Simulation summary

compound	space group	case	functional	remark	calculated electronic band gap [eV]	experiment
NaNbF6	R-3	-	HSE06 hybrid DFT	-	7.75	-
Y2TaNbN4O2	Pm	-	HSE06 hybrid DFT	-	3.40	-
Sr2TeCl2	P-3m1	-	r2SCAN+rVV10	-	3.38	-
Ca2AlBiO6	I4/m	on the lattice of Sr2AlBiO6	r2SCANh	-	2.31	-
CaNb2O(P4O13)(P2O7)	C2/m	-	DD-r2SCANH with spin-orbit coupling	-	4.28	-
TlCuCoCl6	P1	-	HSE06 hybrid DFT	-	1.29	-
GePS	P222_1	-	HSE06 hybrid DFT	-	2.62	-
W2S3Se	Cm	-	rev-vdW-DF2	-	0.95	-
celestine (SrSO4)	-	(001) surface plane, 10.3 Å film	HSE06 hybrid DFT	-	6.81	-
spinel Si3N4	-	+3% uniaxial strain along [111]	DD-r2SCANH	-	5.06	unstrained Si3N4 (γ, spinel, Fd-3m): band gap = 5.05 eV
CsMgCuSe2	Cmme	-	DFT-LDA	-	1.91	-
Dy2CoGe2	C2/m	-	r2SCAN meta-GGA	4f levels left out	0.00	-
ScSbO3	R3m	-	HSE06 hybrid DFT	-	4.68	-
CaMgIn	P4/nmm	at 3 GPa	HSE06 hybrid DFT	-	0.00	-
Mg2Hg3S4Se	I-4m2	-	AM05	-	0.68	-
Cs2CeAg2Te4	C2/m	-	HSE06 hybrid DFT	-	0.74	-